Computed values

Sr2Zr2N2S3 (C2/m) was studied in HSE06, where its calculated min. direct gap equals 3.23 eV and its calculated band-gap energy (incl. SOC) equals 2.78 eV.

Within HSE06, HfRb₂F₆ (P3̄m1) is found to have a calculated min. direct gap of 9.55 eV, a calculated band-gap energy (incl. SOC) of 9.53 eV and a calculated lowest direct energy gap with spin–orbit effects of 9.53 eV.